We ran r2SCAN on the vacancy-Si pair (VIn–SiIn) in zinc-blende InP [F4̄3m, cubic] (remark: Si_In–v_In can rearrange into a lower defect) and found that its lowest energy found relative to the nearest-neighbour configuration for defects 5.91 Å apart in charge state -2 is 0.29 eV.

We ran r2SCAN with HSE06 band edges on a film of crystalline CrNi on amorphous ZrO₂ (remark: a learned potential made the glass; doubtful) and found that its hole barrier height is 3.625 eV.

When Pd₅SnP [P4/mmm, tetragonal] is calculated with vdW-DF3-opt2, the E_f is -0.52 eV atom⁻¹.

We ran HSE06 + spin-orbit coupling on holes in Ba3Hf2O5S2 [I4/mmm] and found that its S at carrier concentration 1e+18 cm⁻³ and T = 600 K is 756 uV/K, its S at carrier concentration 1e+19 cm⁻³ and T = 600 K is 558 uV/K, its S at carrier concentration 1e+20 cm⁻³ and T = 600 K is 361 uV/K and its S at carrier concentration 1e+21 cm⁻³ and T = 600 K is 167 uV/K.

We ran PBEsol on W substituting for V in Ti3VC2N2 [P4/mmm] (1 in 4) and found that its density of states within about 0.4 eV of the Fermi energy is 0.413 states/eV per atom.

We ran r2SCAN on a neutral C interstitial defect (Cᵢ) in Mg₄SnSb [P4/mmm, tetragonal] (48-atom supercell, referenced to the pure elements) and found that its energy of formation is 0.72 eV.

We ran r2SCAN+rVV10 on C₁₀H₁₂N₂ [P2₁/c, monoclinic] and found that its energy above the convex hull is 151 meV/atom, its cohesive energy per atom is 4.83 eV atom⁻¹ and its ρ_calc is 1.33 g/cm^3.

We ran r2SCAN on Mg₂V₂O₇ [C2/c, monoclinic] and found that its Mg RMS displacement per axis at 0 K is 0.052 Å, its V RMS displacement per axis at 0 K is 0.041 Å and its O RMS displacement per axis at 0 K is 0.064 Å.

We ran HSE06 + spin-orbit coupling on conduction-band electrons in Ag₂CdSiSe₃S [Cm, monoclinic] and found that its S at carrier concentration 1e+18 cm⁻³ and T = 600 K is -356 uV/K, its S at carrier concentration 1e+19 cm⁻³ and T = 600 K is -172 uV/K and its S at carrier concentration 1e+20 cm⁻³ and T = 600 K is -54 uV/K.

When ZnMn₂O₄ [I4₁/a, tetragonal] is calculated with r2SCAN+U and HSE06, the ε_s is 10.8.

When CsKAu₂Te₂ [P3̄m1, trigonal] is calculated with r2SCAN+rVV10, the mean Cs Bader volume is 37.9 Å3, the mean K Bader volume is 20.8 Å3, the mean Au Bader volume is 31.6 Å3 and the mean Te Bader volume is 37.9 Å3.

When La₅Ti₂O₁₂ [C2/m, monoclinic] is calculated with r2SCAN, the closest Ti–O contact distance is 1.93 Å and the closest La–O contact distance is 2.43 Å.

We ran r2SCAN+D3(BJ) on ZnAsS₃ [C2/m, monoclinic] and found that its lowest ω_opt(Γ) (< 0 if imaginary) is 52.62 cm^-1.

We ran r2SCAN on PrTi2Al20 [Fd-3m] and found that its free-carrier plasma energy without interband screening is 3.11 eV, its ħω of the lowest plasmon is 15.89 eV, its −ε_1/ε_2 at 633 nm is 0.66, its solar absorptivity of the opaque material is 26 %, its visible light transmission (VLT) through a 10 nm film is 15 % and its avg. Im ε_inter for λ from 800 to 2500 nm is 99.

When C₄H₁₀Cl₂S₂Zn [P2₁/c, monoclinic] is calculated with r2SCAN+rVV10, the energy above the convex hull is 27 meV/atom, the cohesive energy per atom is 3.77 eV atom⁻¹ and the ρ_calc is 1.87 g/cm^3.

When Co₃InN [Pm3̄m, cubic] is calculated with SOGGA, the density of states within about 0.4 eV of the Fermi energy is 0.789 states/eV per atom, the degree of spin polarisation around E_F is -36.26 % and the largest local magnetic moment (spin contribution) is 0.855 Bohr magnetons.